Computed values

When SmRuGe in Pnma, no. 62 is calculated with PBEsol, harmonic, the vibrational entropy at 298 K by PBEsol is 108.6 J/(mol K), the lowest phonon among the waves that double the cell (negative if imaginary) by PBEsol is 53 cm⁻¹, the highest phonon at Γ without the LO shift by PBEsol is 235 cm⁻¹, the mean phonon frequency by PBEsol is 145 cm⁻¹, the zero-point energy by PBEsol is 26.9 meV per atom and the ratio of the lowest phonon gap's upper edge to its lower (1 if there is no gap) by PBEsol is 1.04.

We ran PBEsol, harmonic on Cs2LiLuCl6 in Fm-3m and found that its vibrational entropy at 298 K by PBEsol is 427 J/(mol K), its lowest phonon among the waves that double the cell (negative if imaginary) by PBEsol is 34 cm⁻¹, its highest phonon at Γ without the LO shift by PBEsol is 284 cm⁻¹, its mean phonon frequency by PBEsol is 125 cm⁻¹, its zero-point energy by PBEsol is 23.3 meV per atom and its ratio of the lowest phonon gap's upper edge to its lower (1 if there is no gap) by PBEsol is 1.07.

We ran PBEsol, harmonic on PrAu2Si2 in I4/mmm, no. 139 and found that its vibrational entropy at 298 K by PBEsol is 186.0 J/(mol K), its lowest phonon among the waves that double the cell (negative if imaginary) by PBEsol is 53 cm⁻¹, its highest phonon at Γ without the LO shift by PBEsol is 433 cm⁻¹, its mean phonon frequency by PBEsol is 165 cm⁻¹, its zero-point energy by PBEsol is 30.8 meV per atom and its ratio of the lowest phonon gap's upper edge to its lower (1 if there is no gap) by PBEsol is 1.66.

We ran PBEsol, harmonic on NaAgBi2S4 in R-3m, no. 166 and found that its vibrational entropy at 298 K by PBEsol is 312.8 J/(mol K), its lowest phonon among the waves that double the cell (negative if imaginary) by PBEsol is 18 cm⁻¹, its highest phonon at Γ without the LO shift by PBEsol is 254 cm⁻¹, its mean phonon frequency by PBEsol is 137 cm⁻¹, its zero-point energy by PBEsol is 25.5 meV per atom and its ratio of the lowest phonon gap's upper edge to its lower (1 if there is no gap) by PBEsol is 1.

When TbPd2Ge2 in I4/mmm is calculated with PBEsol, harmonic, the vibrational entropy at 298 K by PBEsol is 194.5 J/(mol K), the lowest phonon among the waves that double the cell (negative if imaginary) by PBEsol is 53 cm⁻¹, the highest phonon at Γ without the LO shift by PBEsol is 272 cm⁻¹, the mean phonon frequency by PBEsol is 138 cm⁻¹, the zero-point energy by PBEsol is 25.7 meV per atom and the ratio of the lowest phonon gap's upper edge to its lower (1 if there is no gap) by PBEsol is 1.08.

When La2ZnCoO6 in R-3, no. 148 is calculated with PBEsol, harmonic, the vibrational entropy at 298 K by PBEsol is 229 J/(mol K), the lowest phonon among the waves that double the cell (negative if imaginary) by PBEsol is 61 cm⁻¹, the highest phonon at Γ without the LO shift by PBEsol is 666 cm⁻¹, the mean phonon frequency by PBEsol is 301 cm⁻¹, the zero-point energy by PBEsol is 55.9 meV per atom and the ratio of the lowest phonon gap's upper edge to its lower (1 if there is no gap) by PBEsol is 1.04.

When MgRu2Sb in Fm-3m is calculated with PBEsol, harmonic, the vibrational entropy at 298 K by PBEsol is 118.0 J/(mol K), the lowest phonon among the waves that double the cell (negative if imaginary) by PBEsol is 108 cm⁻¹, the highest phonon at Γ without the LO shift by PBEsol is 312 cm⁻¹, the mean phonon frequency by PBEsol is 194 cm⁻¹, the zero-point energy by PBEsol is 36.2 meV per atom and the ratio of the lowest phonon gap's upper edge to its lower (1 if there is no gap) by PBEsol is 1.43.